When trigonal NaMgNpBr₆ [P3̄1c] is calculated with r²SCAN+rVV10, the calculated band gap is 1.9 eV.
We ran r2SCAN on tetragonal YCu₂ScO₂Se₂ [P4mm] and found that its largest electro-optic tensor element r_ij is 5.70 pm/V, its largest EO figure of merit n³r is 121 pm/V and its maximum electro-optic figure of merit n³r/ε (ε along the field) is 4.07 pm/V.
We ran r²SCAN with HSE06 band edges on a C-for-O substitution (C_O) in trigonal BaGe₄O₉ (barium tetragermanate) [P321] (site 6g at 0.25 0.51 0.33) (remark: further charges may be stable; The perfect crystal gains by a distortion that a defect or a carrier set off in another calculation, so it is probably unstable at 0 K, and these numbers are for the undistorted form) and found that its transition level ε(2−/−) measured from the VBM is 4.71 eV.
We ran r²SCAN on a learned potential's paths on Al migration by the vacancy mechanism in Os4Al13 [C2/m] (path: the easiest that leads in all three directions) and found that its activation energy for migration in all three dimensions is 0.76 eV.
When a neutral O vacancy in wolframite-type ScNbO4 [P2/c] (site 4g at 0.28 0.39 0.06, O-rich) is calculated with r2SCAN, the formation enthalpy is 6.2 eV.
When monoclinic NaTlRuBr₆ [C2] is calculated with r²SCAN+rVV10, the ΔE to next VB (same spin) is 0.23 eV.
We ran r²SCAN+rVV10 on glassy Si₅₀H₂₇N₁₃B₁₀ (ρ = 1.971 g/cm³) (remark: a learned potential made the glass; this method failed its lab check; its conductivities tend to be low) and found that its harmonic Allen-Feldman heat conductivity at 300 K is 0.552 W m-1 K-1 and its α(300 K) is 0.323 mm²/s.
When monoclinic Mg₃TeSe₂ [Cc] is calculated with r²SCAN+rVV10, the distance to the convex hull is 27 meV per atom, the cohesive energy is 3.52 eV/atom, the crystal density is 3.51 g cm⁻³ and the ΔE_f with SOC is -1.294 eV/atom.
We ran PBEsol on orthorhombic Bi₂SeO₆ [Cmce] and found that its mean atomic volume is 12 A^3/atom.
We ran PBEsol on YNiAl4Sn2 [R-3m] and found that its incompressibility is 80 GPa.
We ran r²SCAN+rVV10 on triclinic BaNiScSe₃ [P1̄] and found that its enthalpy of formation is -1.7 eV/atom.
When orthorhombic Ca₂CuGe₃ [Fmmm] is calculated with r2SCAN, the G is 46.9 GPa, the Young's modulus of elasticity is 113 GPa, the Poisson's ratio σ is 0.20, the crystal density is 4.67 g cm⁻³, the bulk modulus of elasticity is 59.9 GPa and the Ranganathan–Ostoja-Starzewski anisotropy index is 0.77.
We ran r2SCAN on Rb2MgZn3F12 [R-3m] and found that its mean atoms-in-molecules (AIM) charge on Rb is 0.94 e, its mean atoms-in-molecules (AIM) charge on Mg is 1.79 e, its mean atoms-in-molecules (AIM) charge on Zn is 1.69 e and its mean atoms-in-molecules (AIM) charge on F is -0.73 e.
We ran r2SCAN on Ag on GaP(001) and found that its γ_int is 1.05 J/m2.
When orthorhombic La₃O₂N [Fddd] is calculated with HSE06, the calculated band gap is 0.0 eV.
When AmTe2O5Br [I4/mmm] is calculated with HSE06, the calculated lowest direct bandgap is 3.15 eV.